DFT results

Calculations on Eu₂Ir₃Pt (No. 166) with MACE-MPA-0 (machine-learned potential) yield a cell volume V (hexagonal axes) of 340.3 Å³ and a number of atoms in the cell of 18.

With r²SCAN, we obtain for CuCNSe (No. 36) a unit cell volume (Z = 4) of 312.8 Å³ and a volume per atom of 19.55 Å³.

With GGA-PBEsol, we obtain for Cs₂CuF₆ (No. 225) a unit cell volume (36 atoms) of 693.3 Å³.

Calculations on LaBi (lanthanum bismuthide) (No. 225) with MACE-MPA-0 (machine-learned potential) yield a unit cell volume (Z = 4) of 297.5 Å³.

Calculations on CsIrS2 (P63/mmc) with rSCAN yield a cell volume (8 atoms) of 178.6 Å³.

With SCAN, we obtain for cubic thallic oxide a unit-cell volume of 1191 Å³ and a number of atoms in the cell of 80.

Calculations on ZrTaNbVC4 (R3m) with GGA-PBEsol yield a volume of the conventional unit cell (hexagonal axes, Z = 3) of 259.7 Å³.

Calculations on Y2ScZr3N6 (C2/m) with r²SCAN yield a unit cell volume of 304.8 Å³ and a number of atoms in the cell of 24.

With rVV10, we obtain for C₂CuN₂S₂ (No. 14) a unit cell volume of 247.2 Å³ and a number of atoms in the cell of 14.

Calculations on YAl₃N₄ (No. 47) with PBE+D2 yield a unit cell volume of 81.49 Å³, a number of formula units Z of 1 and a volume per atom of 10.19 Å³.

With GGA-PBE, we obtain for AlPO₄ (aluminium phosphate) (No. 8) a volume of the conventional unit cell of 685.1 Å³ and a number of formula units Z of 6.

With r2SCAN+rVV10, we obtain for Tl3SbSe3 (R3m) a cell volume (hexagonal axes) of 632.7 Å³ and a number of formula units Z of 3.

With GGA-PBEsol, we obtain for Ni₂AgSn (No. 225) a volume of the unit cell of 225.6 Å³ and a number of formula units Z of 4.

Calculations on RbLiCdF₆ (No. 149) with r2SCAN+SOC yield a cell volume V (9 atoms) of 151.9 Å³.

Calculations on VCo₂Pt (No. 123) with GGA-PBEsol yield a volume of the unit cell (4 atoms) of 47.30 Å³.

With PET-MAD-S 1.6 (machine-learned potential), we obtain for Hf₆CO₂ (No. 162) a conventional cell volume (9 atoms) of 139.1 Å³.